Calculated properties

We ran DFT (r2SCAN) on PaMg2 (I4/mmm, No. 139) and found that its heat of formation is 0.17 eV per atom. When Hf2GeP (P6_3/mmc, No. 194) is calculated with DFT (r2SCAN), the heat of formation is -1.04 eV per atom. We ran r²SCAN+rVV10 on Sr2Mg3CdAs4 (Cm, No. 8) and found that its heat of formation is -1.07 eV per atom. We ran DFT (r2SCAN) on α-quartz beryllium difluoride (P3_121, No. 152) and found that its heat of formation is -3.50 eV per atom. In experiments on BeF2 (P3121), the formation enthalpy is -1026.8 kJ/mol (quartz type, 298 K). When lithium scandium bromide (Li3ScBr6) (C2, No. 5) is calculated with r²SCAN+rVV10, the heat of formation is -1.82 eV per atom. We ran hybrid DFT (HSE06) on K2Li2GeS4 (P2/c) and found that its heat of formation is -1.20 eV per atom. We ran DFT-PBE on Th2Ir3Si5 (Ibam, No. 72) and found that its heat of formation is -1.00 eV per atom. We ran r²SCANh on beryllium silicon nitride (BeSiN2) (Pm, No. 6) and found that its heat of formation is -1.42 eV per atom. We ran r²SCAN+rVV10 on BeHgS2 (P3m1, No. 156) and found that its heat of formation is -0.61 eV per atom. When CaRhH2 (P4/mmm, No. 123) is calculated with DFT (r2SCAN), the heat of formation is -0.62 eV per atom. When NaNO3 (C2221) is calculated with DFT (r2SCAN), the heat of formation is -0.94 eV per atom. In the lab, NaNO3 (R-3c) shows a formation enthalpy of -467.9 kJ/mol (298 K). When Ni3O (P6_322, No. 182) is calculated with DFT-PBE (remark: doubtful), the heat of formation is -0.05 eV per atom. When B1 zirconium(III) nitride is calculated with DFT (r2SCAN), the heat of formation is -1.94 eV per atom. Experiment gives ZrN (Fm-3m) a formation enthalpy of -87 kcal/mol (298 K). When RbKO (F-43m, No. 216) is calculated with r²SCAN+rVV10, the heat of formation is -1.16 eV per atom. We ran DFT (r2SCAN) on LiCrSiO4 (Imma) and found that its heat of formation is -2.63 eV per atom. We ran r²SCAN+rVV10 on Cs2LiYBi2 (P4_2/nmc, No. 137) and found that its heat of formation is -0.80 eV per atom. We ran DFT (r2SCAN) on LuZnGa3 (I-4m2) and found that its heat of formation is -0.34 eV per atom. We ran hybrid DFT (HSE06) on CuPS (Pnma) and found that its heat of formation is -0.31 eV per atom. When Sm4Fe3GeO12 (R-3, No. 148) is calculated with hybrid DFT (HSE06), the heat of formation is -2.63 eV per atom. We ran PET-OMat-S (machine-learned potential) on ZrTa5C6 (P-3m1, No. 164) and found that its heat of formation is -0.70 eV per atom. We ran DFT (r2SCAN) on K2CuZnTe4 (I-4m2, No. 119) and found that its heat of formation is -0.66 eV per atom. When Mg2ScRuO6 (R3, No. 146) is calculated with DFT (r2SCAN), the heat of formation is -2.53 eV per atom. When CdInAlTe4 (Pc, No. 7) is calculated with DFT (r2SCAN), the heat of formation is -0.55 eV per atom. When Sr3La2Al2O7(O2)2 (I4/mmm, No. 139) is calculated with DFT (r2SCAN), the heat of formation is -3.01 eV per atom. When scandium orthoniobate (ScNbO4) (C2/c, No. 15) is calculated with DFT-PBE, the heat of formation is -3.04 eV per atom. When rock-salt TiN (Fm-3m) is calculated with DFT-PBEsol, the heat of formation is -1.93 eV per atom. Experimentally, it has a formation enthalpy of -334 kJ/mol. We ran DFT (r2SCAN) on TiNiSi-type TiPtGe and found that its heat of formation is -0.84 eV per atom. When Ca3Al6(BO3)8 (R32, No. 155) is calculated with DFT (r2SCAN), the heat of formation is -2.97 eV per atom. When Ce3Ti2N6 (I4/mmm) is calculated with DFT (r2SCAN), the heat of formation is -1.76 eV per atom. When Li2SrTl3 (P6/mmm, No. 191) is calculated with DFT (r2SCAN), the heat of formation is -0.29 eV per atom. We ran r²SCAN+rVV10 on NaNi3TlS2 (R-3m, No. 166) and found that its heat of formation is -0.44 eV per atom. When SrPtSi (P6_3/mmc, No. 194) is calculated with DFT-PBE, the heat of formation is -0.88 eV per atom.